Simulation summary

Compound; Space group; System; Theory; Remark; Result
Y2AgGa; Amm2; -; r²SCAN; -; "plasma frequency 3.20 eV; rms band velocity at the Fermi level 3.86 ×10⁵ m/s; resistivity–mean free path product (ρλ) 19.7 ×10⁻¹⁶ Ω m²; min. plasma freq. 2.26 eV; highest plasma frequency ωp in any direction 4.42 eV; resistivity scaling figure of merit ρλ for the best axis 11.4 ×10⁻¹⁶ Ω m²"
monoclinic Zn₂Ge₂AsP₃; C2, No. 5; at 300 K; r²SCAN; -; "cubic anharmonic force as a percentage of the harmonic force at classical thermal displacements 16; % of heat-carrying phonon scattering from 4ph processes 7; Wigner coherence term as a percentage of total κL 0.00"
rhombohedral Ca₂YSbO₆; R3̄, No. 148; -; r²SCAN; -; highest polar LO phonon frequency 730 cm-1
monoclinic Mg₄SnBi; C2/c, No. 15; -; r²SCAN; -; "plasma frequency 4.12 eV; rms band velocity at the Fermi level 7.71 ×10⁵ m/s; resistivity–mean free path product (ρλ) 23.2 ×10⁻¹⁶ Ω m²; min. plasma freq. 3.71 eV; highest plasma frequency ωp in any direction 4.65 eV; resistivity scaling figure of merit ρλ for the best axis 18.9 ×10⁻¹⁶ Ω m²"
Pa2H5; Ibam; -; r²SCAN; -; N(EF) 0.49 per eV per atom
orthorhombic Zr₃BTe; Cmcm, No. 63; -; r²SCAN; -; computed band gap with SOC 0.00 eV
wurtzite AlN; P63mc; O on N's site next to interstitial N; r²SCAN; O_N–N_i(-2) has rearranged away from the named sites; metastable (-1/-2) charge transition level above the VBM 2.23 eV
monoclinic RbAgCdBr₄; P2₁/m, No. 11; -; r2SCAN+rVV10; -; "E above hull 72 meV/atom; cohesion energy 2.71 eV/atom; mass density 4.70 g cm⁻³"
tetragonal CaAl₄; I4/mmm, No. 139; -; r²SCAN; -; "electron-phonon coupling strength 0.42; partial λ of the lowest three phonon branches relative to λ_tot 49 %; critical temperature for superconductivity 0.34 K; anisotropic Tc 0.45 K; Tc (McMillan) 0.43 K; Tc (Allen-Dynes) 0.44 K"
amorphous Ge24Sb12Se64; -; -; HSE; a learned potential made the glass; computed gap without tail states 2.18 eV
monoclinic K₂C₆O₄Br₂·2H₂O; P2₁/c, No. 14; -; r2SCAN+rVV10; -; "n(O 2p) per atom summed over filled states 4.8; normalized first moment of the occupied O 2p projected density of states about the VBM -4.12 eV; n(Br 4p) per atom summed over filled states 5.0; normalized first moment of the occupied Br 4p projected density of states about the VBM -2.91 eV"
monoclinic Sc₄SbAsTe₂; P2/m, No. 10; -; r²SCAN; -; atomic volume 24.3 A^3/atom
(100)-oriented orthorhombic Nd₃Cu₄Ge₄ surface; Immm, No. 71; Nd₃Cu₄Ge₄-terminated, with Nd₃Cu₄Ge₄ beneath; r²SCAN; -; "outward shift δz of outer Nd atoms with respect to mid-slab -0.01 Å; outward shift δz of outer Cu atoms with respect to mid-slab -0.23 Å; outward shift δz of outer Ge atoms with respect to mid-slab 0.08 Å"
orthorhombic PuSBr; Pmmn, No. 59; -; r2SCAN+rVV10; -; magnitude of the Pu spin magnetic moment with spin-orbit coupling 4.57 μ_B
In₀.₁₈₇₅Al₀.₇₅Ga₀.₀₆₂₅As/Al₀.₆₂₅Ga₀.₃₇₅As₀.₈₁₂₅P₀.₁₈₇₅ (substrate: GaAs(001)); -; -; HSE06 with spin–orbit coupling; -; "conduction band discontinuity ΔEc (positive if higher in Al₀.₆₂₅Ga₀.₃₇₅As₀.₈₁₂₅P₀.₁₈₇₅) 0.0272 eV; valence band discontinuity ΔEv (positive if higher in In₀.₁₈₇₅Al₀.₇₅Ga₀.₀₆₂₅As) 0.0549 eV; computed band gap Eg of In₀.₁₈₇₅Al₀.₇₅Ga₀.₀₆₂₅As 1.84 eV; computed band gap Eg of Al₀.₆₂₅Ga₀.₃₇₅As₀.₈₁₂₅P₀.₁₈₇₅ 1.92 eV"
monoclinic BaGa₂Ge₂O₈; P2₁/c, No. 14; Ba vacancy (V_Ba); r2SCAN with HSE06 band edges; -; "number of unpaired spins in charge state +1 1; number of unpaired spins in charge state 0 0.00; number of unpaired spins in charge state -1 1; number of unpaired spins in charge state -2 0.00"
cubic TiZn₂; Fd3̄m, No. 227; -; r²SCAN; -; bulk modulus 119 GPa
rhombohedral ZnAl₄Sb₄S; R3m, No. 160; +2.25% shear strain between [0001] and [1-100]; GGA-PBEsol; -; computed energy band gap 0.29 eV
tetragonal Au₂Ni₃; I4/mmm, No. 139; at 3 GPa; GGA-PBEsol; without LO-TO splitting; maximum zone-center phonon frequency (no LO-TO splitting) 241 cm-1
monoclinic CuCrHfS₄; P2₁/m, No. 11; -; r²SCAN; -; atomic volume 19.4 A^3/atom
orthorhombic Hf₂MoO₄(PO₄)₂; Pbcn, No. 60; -; r²SCAN; -; "mh* (∥ b) 10 m_e; mh* along a 10 m_e; hole eff. mass (c direction) 25 m_e"
monoclinic InB₃NP₃; Pm, No. 6; at 9 GPa; PET-OMat-S (machine-learned potential); -; atomic volume 12.4 A^3/atom
trigonal Cd₃(OH)₂Cl₄; P3m1, No. 156; -; HSE06+D3; -; E_form -1.21 eV/atom
rhombohedral Cs₂SrTe₂O₈; R3̄m, No. 166; on the lattice of Cs2SrSe2O8; HSE; doubtful: two programs disagree under PBEsol; ⟨d⟩ from the Te site to its 4 NNs 1.806 Å